Calculated properties

Calculations on Ca2Ni2GaC in Immm with r2SCAN+rVV10 yield a density of states within about 0.4 eV of the Fermi energy of 0.398 states/eV per atom.
Calculations on FePd₄Ta in Cmmm, #65 with v2-sregTM yield a density of states within about 0.4 eV of the Fermi energy of 0.612 states/eV per atom and a maximum atom-resolved spin moment of 2.395 Bohr magnetons.